Simulation summary

- dicesium sodium hexacyanocobaltate (Cs2NaCo(CN)6) (space group No. 14): r²SCAN rms displacement at 298 K (Co, a) 0.129 Å, rms displacement at 298 K (Co, b) 0.125 Å, rms displacement at 298 K (Co, c) 0.123 Å, rms displacement at 298 K (C, a) 0.153 Å, rms displacement at 298 K (C, b) 0.150 Å, rms displacement at 298 K (C, c) 0.149 Å
- Na2CrO2 (space group P-3m1): r²SCAN ratio of the second-greatest to the greatest of the three principal plasma energies 1, share of sunlight that a flat surface absorbs 56 %, transmittance of daylight through a film 10 nm thick 88 %, plasmonic quality −ε1/ε2 at 633 nm 0.00, reflectance at 633 nm 45 %, redness a* less yellowness b* -12
- TiTlSbO6 (space group No. 149): r²SCAN+U+rVV10 bulk modulus 159 GPa
- PaRbGeO5 (space group No. 15): r²SCAN shifted to the HSE06 gap + SOC refractive index at long wavelengths 1.79, electronic permittivity 3.19, refractive index at 589 nm 1.81, birefringence at long wavelengths 0.053, birefringence at 589 nm 0.056, Abbe number 42
- MgCaSrSbP (space group No. 36), holes: r²SCAN + SOC (remark: The undoped crystal's own electrons and holes change the coefficient by 10 μV/K or more up to 10¹⁸ per cm³ at 900 K, and the second set's often at heavier doping and lower temperature too. Those values hang on the gap, and on giving electrons and holes the same relaxation time. r2SCAN usually makes a gap too narrow. HSE06 gives these bands a gap of 1.39 eV) Seebeck coefficient at 900 K (doping 1e+18 per cm³) 641 μV/K, Seebeck coefficient at 900 K (doping 1e+19 per cm³) 453 μV/K, Seebeck coefficient at 900 K (doping 1e+20 per cm³) 261 μV/K, Seebeck coefficient at 900 K (doping 1e+21 per cm³) 106 μV/K
- Pd2Ca13 (space group No. 2): r²SCAN resistivity times mean free path along worst axis 26.4 ×10⁻¹⁶ Ω m²
- CdRbClF2 (space group No. 99): HSE06 theoretical least direct gap 5.01 eV, theoretical band gap with spin-orbit coupling 4.97 eV
- Ba2Pd2Ga (space group C2/c): r²SCAN field gradient Vzz (Ba) -11.6 ×10²¹ V/m², field gradient's asymmetry (Ba) 0.87, quadrupole coupling size (Ba) 66.1 MHz, highest NQR line (Ba) 37.0 MHz, field gradient Vzz (Pd) 12.1 ×10²¹ V/m², field gradient's asymmetry (Pd) 0.40
- Bi4Ga4CdTe (space group No. 160), ε_biax = +3% in the (11-20) plane, all other strains zero: HISS+SOC energy relative to the unstrained cell 17.24 meV/atom, mean in-plane stress, positive in tension 2.521 GPa
- Pt4FeMo (space group No. 12): r²SCAN largest spin moment within a sphere 3.34 μB
- Ba2MnB2O6 (space group C2/m), spins ferromagnetic: r²SCAN+SOC mean electron effective mass 1.52 m_e
- PtCdBa3O6 (space group No. 167): r²SCAN hole mass (in the ab plane) 4.7 m_e, hole mass (along c) 1.3 m_e
- sodium metathioborate (NaBS2) (space group No. 167), Na vacancy (V_Na): r²SCAN with HSE06 band edges (remark: further charges may be stable) transition level above valence band (0/-1) 0.70 eV, transition level below conduction band (0/-1) 2.80 eV
- amorphous SiO2–GeO2–SrO (51 mol% SiO2, 25 mol% GeO2, 24 mol% SrO): r²SCAN (remark: a learned potential made the glass) static dielectric constant 6.576
- PdAuNiSn2 (space group P3m1), +1% biaxial strain in the (10-10) plane, other dimensions held: SCAN density of states within about 0.2 eV of the Fermi level 0.387 states/eV per atom
- BeK2GeTe4 (space group No. 82), +1% equibiaxial strain in (001): GGA-PBEsol static dielectric constant 15
- C4H3BrN2 (space group No. 14): r²SCAN + SOC valence spin splitting 0.00 meV, valence spin splitting coefficient α 0.00 eV Å, conduction spin splitting 0.00 meV, conduction spin splitting coefficient α 0.00 eV Å
- FeTi3S6 (space group P-31c): r²SCAN rms displacement at 298 K (Fe, c) 0.101 Å, rms displacement at 298 K (Fe, perpendicular to c) 0.166 Å, rms displacement at 298 K (Ti, c) 0.080 Å, rms displacement at 298 K (Ti, perpendicular to c) 0.095 Å, rms displacement at 298 K (S, c) 0.086 Å, rms displacement at 298 K (S, perpendicular to c) 0.082 Å
- RbCaBr3 (space group Pnma): r²SCAN+rVV10 shifted to the HSE06 gap refractive index at long wavelengths 1.72, electronic permittivity 2.97, refractive index at 589 nm 1.75, birefringence at long wavelengths 0.004, birefringence at 589 nm 0.004, Abbe number 35
- Y4Mg3Ru (space group P4/mmm): r²SCAN field gradient Vzz (Ru) 0.70 ×10²¹ V/m², field gradient's asymmetry (Ru) 0.00, quadrupole coupling size (Ru) 7.73 MHz, highest NQR line (Ru) 2.32 MHz
- LiCsSeO4 (space group No. 159): r²SCAN shifted to the HSE06 gap refractive index at long wavelengths 1.60, electronic permittivity 2.55, refractive index at 589 nm 1.61, birefringence at long wavelengths 0.004, birefringence at 589 nm 0.004, Abbe number 60
- YBi2InO6 (space group P21/c): r²SCAN mean Bader charge (Y) 2.23 e, mean Bader charge (Bi) 1.87 e, mean Bader charge (In) 1.96 e, mean Bader charge (O) -1.32 e
- AcKCs2Cl6 (space group No. 14): r²SCAN+rVV10 field gradient Vzz (Cs) -2.62 ×10²¹ V/m², field gradient's asymmetry (Cs) 0.32, quadrupole coupling size (Cs) 0.217 MHz, highest NQR line (Cs) 0.046 MHz, field gradient Vzz (K) 0.44 ×10²¹ V/m², field gradient's asymmetry (K) 0.41
- WCaF5 (space group No. 14): r²SCAN+U other spins edge below the valence band top 3.75 eV, other spins edge above the conduction band bottom 0.29 eV